DFT results

hexagonal hafnium molybdenum nitride (HfMoN2) [P-6m2]
functional: r²SCAN
remark: without LO-TO splitting
maximum zone-center phonon frequency (no LO-TO splitting): 481 cm-1

hexagonal rubidium silver oxide (Rb3AgO) [P63/mmc]
functional: HSE06
calculated direct band gap: 1.93 eV
ρ_calc: 3.17 g/cc
energy relative to competing phases: 40 meV/atom

monoclinic barium cadmium iodide (BaCd2I6) [P2/c]
functional: a learned potential, harmonic, on a structure that the potential relaxed and DFT didn't
lowest Γ-point optical phonon frequency from a machine-learned potential (negative if imaginary): 9 cm-1
highest Γ-point phonon frequency without LO-TO splitting (machine-learning potential): 178 cm-1
lowest phonon frequency at cell-doubling wavevectors from a machine-learning potential (negative if imaginary): 9 cm-1
most negative phonon frequency (MLIP, 0 if no imaginary modes): 0 cm-1
MLIP maximum phonon frequency: 184 cm-1
MLIP-predicted mean phonon wavenumber: 78 cm-1

tetragonal lanthanum aluminum nitride (LaAlN2) [P4/nmm]
functional: HSE06
calculated band-gap energy: 0.84 eV

vacancy-ordered double perovskite TiCs2I6
functional: r²SCAN+rVV10
hole effective mass in the heaviest direction: 1.09 m₀
valence-band DOS effective mass: 4.15 m₀
separation ΔE between the top valence band and the next lower band at the hole band edge: 0.00 eV
minimum splitting between the top two valence bands near the VBM: 0.00 eV

monoclinic La2Rh2Ga intermetallic [C2/c], (11-1) surface plane
functional: RPBE
remark: on (11−1), nearest to Rh
final-state energy EFS for N2 dissociation (adjacent fragments, RPBE): -0.99 eV

hexagonal scandium carbide (ScC2) [P6/mmm], lattice parameters set to ScB2 values
functional: PBEsol
electronic density of states near the Fermi level (within about 0.2 eV): 0.515 states/eV per atom
average Fermi velocity: 5.775 10⁵ m/s
direction-averaged ωp: 7.640 eV
ħω_p,ab: 8.436 eV
Drude plasma energy ħω_p along the c axis: 5.725 eV
ρ0λ averaged over transport directions: 5.723 10⁻¹⁶ Ω m²

tetragonal lithium mercury sulfide (LiHgS) [I4/mmm]
functional: r²SCAN, of the electrons alone, at long wavelengths
birefringence: 0.833

tetragonal MoTaW2 intermetallic [P4/mmm]
functional: r²SCAN
lowest optical phonon frequency at Γ (imaginary shown as negative): 150.0 cm-1
basal-plane ρe-ph at room temperature: 4.080 μΩ-cm
phonon contribution to the c-axis resistivity at room temperature: 4.167 μΩ-cm
electron-phonon coupling strength λ: 0.169
electron mean free path λ (300 K): 27.68 nm

B2 CdHo
functional: r²SCAN
electrical resistivity due to phonon scattering at room temperature in the direction of highest conductivity, calculated with r²SCAN: 29.22 μΩ-cm

monoclinic NbYN2I2 [C2/m]
functional: HSE06
calculated direct band gap: 2.73 eV

tetragonal SnPb2IF5 [P4mm]
functional: optB86b-vdW
exfoliation energy: 24.8 meV/Å^2